Simulation summary

With DFT (r2SCAN), we obtain for tetragonal Sn4AgSc2 (I4/mmm) an interband ε_2 at 0.5 eV of 24, an interband ε_2 at 0.75 eV of 24, an interband ε_2 at 1 eV of 27, an interband ε_2 at 1.25 eV of 36, an interband ε_2 at 1.5 eV of 33 and an interband ε_2 at 2 eV of 24.